Calculated properties

r²SCAN predicts that Be_Mg in chalcopyrite magnesium silicon phosphide (1 out of 10) has a substitution energy of 0.97 eV.

r2SCAN-L predicts that Pt_Pd (4-fold site) in Y2Pd3AgAl4 [C222, orthorhombic] (1 out of 9) (remark: doubtful: it includes the strain energy of another functional's geometry) has a substitution energy of -0.58 eV.

r2SCAN+D3(BJ) gives Sb substituting for Ag in AgNCO [P21/m] (1 in 8) a substitution energy of 1.43 eV.

r2SCAN+rVV10 predicts that Br_Te (site 5 of 10) in Ta4WTe10 [Cm, monoclinic] (1 out of 30) has a substitution energy of -0.94 eV.

r²SCAN predicts that Ta_Ti (14-fold site) in Ti3NbMn4 [Pmmm, orthorhombic] (1 out of 12) has a substitution energy of -0.23 eV.

HSE06 predicts that Zn substituting for Si (9-fold site) in ScRh3Si7 [R-3c] (1 in 28) has a substitution energy of 0.37 eV.

r2SCAN+D3(BJ) gives As_Se (site 8 of 9) in VPt4SSe9 [P3m1, trigonal] (1 out of 27) (remark: doubtful: the cells may differ in a second way, such as a distortion that only some of them made, so their differences needn't come from the stated change) a substitution energy of 0.40 eV.

OFR2 gives Pt_Ni (next to 6 Au and 6 Ni) in Ni7Au2 [P-31m, trigonal] (1 out of 21) (remark: doubtful: it includes the strain energy of another functional's geometry) a substitution energy of 0.14 eV.